DFT-PBEsol predicts that TaWO5 (Amm2, #38) (+3% biaxial strain in the (100) plane) (remark: doubtful) has an elastic strain energy of 40.73 meV/atom.
DFT-r2SCAN gives L12 MgAg3 (Pm-3m) (-1.6% biaxial strain in the (001) plane) (remark: doubtful) an elastic strain energy of 1.851 meV/atom.